Calculated properties

We ran DFT-r2SCAN on WAlB MAB phase and found that its magnetic moment is 0.00 μB/formula unit. We ran r2SCAN+rVV10 on KAgOsBr6 [P312] and found that its net magnetisation per formula unit is 0.00 μ_B. When trigonal CaAg2S2 [P-3m1, #164] is calculated with DFT-r2SCAN, the total spin moment per formula unit is 0.00 μB. When monoclinic Fe2MoO5 [P2_1/m, #11] is calculated with r2SCAN+U, the net magnetisation per formula unit is 0.00 μ_B. We ran DFT-r2SCAN on Lu2Mn12P7 [P-6] and found that its total magnetic moment is 0.00 μB/formula unit. When Co7In [Fm-3m] is calculated with PBEsol+SOC (remark: another spin order may be lower), the net magnetic moment is 10.65 μB/formula unit. When PtNi2Cu3 [R-3m] is calculated with DFT-PBEsol, the total magnetic moment is 0.70 μB per formula unit. When orthorhombic CsMgNpTe3 [Cmcm, #63] is calculated with r2SCAN+rVV10, the net magnetic moment is 4.00 μB per formula unit. We ran DFT-r2SCAN on orthorhombic ScTi3 [Pmmn, #59] and found that its magnetic moment is 0.00 μB/formula unit. We ran r2SCAN+rVV10 on hexagonal Ba2PtIn2As3 [P-6m2, #187] and found that its net moment per formula unit is 0.00 μB. We ran r2SCAN+rVV10 on rhombohedral K3Cu3As2 [R-3m, #166] and found that its net magnetic moment is 0.00 μB per formula unit. We ran DFT-r2SCAN on tetragonal SrBeGe [P4/nmm, #129] and found that its magnetic moment is 0.00 μB/formula unit. When hexagonal LaNi4Au [P-6m2, #187] is calculated with DFT-r2SCAN, the total magnetic moment per formula unit is 1.31 μB. We ran HSEsol on LiAlGeSe4 [I-4] and found that its net magnetic moment is 0.00 μB per formula unit. We ran r2SCAN+U on monoclinic K3CrF6 [P2_1/c, #14] (remark: the magnetic order is undecided) and found that its magnetic moment is 3.0 μB/formula unit. We ran DFT-r2SCAN on rhombohedral Mg2TeSe [R3m, #160] and found that its total spin moment is 0.00 μB per formula unit. We ran DFT-r2SCAN on orthorhombic VFe14Si [Cmmm, #65] and found that its magnetic moment per formula unit is 33.4 μB. When hexagonal BaCaSi [P-62m, #189] is calculated with r2SCAN+rVV10, the magnetic moment per formula unit is 0.00 μB. We ran optPBE-vdW on cubic Fe3Zn [Fm-3m, #225] and found that its magnetic moment is 7.02 μB/formula unit. We ran DFT-r2SCAN on rhombohedral Hf3Ti [R3m, #160] and found that its magnetic moment is 0.00 μB per formula unit. We ran DFT-PBEsol on monoclinic Mn2Fe5Pt3 [P2/m, #10] (remark: doubtful; another spin order may be lower) and found that its total magnetic moment per formula unit is 8.61 μB. We ran DFT-r2SCAN on tetragonal Lu2Co2O3Se2 [I4/mmm, #139] (remark: not the ground state) and found that its net magnetic moment is 6.00 μB per formula unit. When Na3Ni2AlO6 [C2/m] is calculated with r2SCAN+U, the magnetic moment is 0.00 μB/formula unit. We ran r2SCAN+rVV10 on tetragonal Cu2InAlSe4 [I-4, #82] and found that its magnetic moment is 0.00 μB per formula unit.